Computed values

When RbScF4 (rubidium scandium fluoride) (space group P4/mbm, no. 127) is calculated with r2SCAN+rVV10, the unit-cell volume (Z = 2) is 197.6 Å³ and the volume per atom is 16.47 Å³. When Li2AlB4 (lithium aluminum boride) (space group R-3m, no. 166) is calculated with DFT (r2SCAN), the unit-cell volume (hexagonal axes, Z = 3) is 218.0 Å³ and the volume per atom is 10.38 Å³. When BaCaS2 (space group P63/mmc) is calculated with DFT (PBEsol), the volume of the unit cell is 211.6 Å³ and the number of atoms in the cell is 8. When Rb2AgInBr4 (rubidium silver indium bromide) (space group P2/m, no. 10) is calculated with r2SCAN+rVV10+SOC, the unit cell volume (Z = 1) is 272.4 Å³. We ran PET-OMAD-S (machine-learned potential) on YScAl2Ga2N6 (space group Pmm2, no. 25) and found that its unit cell volume is 123.3 Å³, its number of atoms in the cell is 12 and its volume per atom is 10.27 Å³. When intermetallic ScMnCo4 (space group F-43m, no. 216) is calculated with SevenNet-0 (machine-learned potential), the cell volume is 309.3 Å³ and the number of formula units Z is 4. When tantalum nickel sulfide (space group Cmcm, no. 63) is calculated with PBE0, the volume of the unit cell (32 atoms) is 714.6 Å³ and the volume per atom is 22.33 Å³. When Ca2IrSi (calcium iridium silicide) (space group Amm2, no. 38) is calculated with DFT (r2SCAN), the cell volume (Z = 2) is 193.1 Å³. When Sr2CaSbBr2Cl (space group P4/mmm, no. 123) is calculated with r2SCAN+D4, the cell volume V is 245.0 Å³ and the number of atoms in the cell is 7. We ran HSE03 on Ta2AlC (space group Cm) and found that its conventional cell volume (8 atoms) is 114.0 Å³. When CaFe2O4-type monocalcium gallate is calculated with DFT (r2SCAN), the volume of the conventional unit cell (Z = 4) is 287.3 Å³. We ran DFT (r2SCAN) on Pb2HfGeO6 (space group R3m, no. 160) and found that its unit cell volume (hexagonal axes, Z = 3) is 378.6 Å³.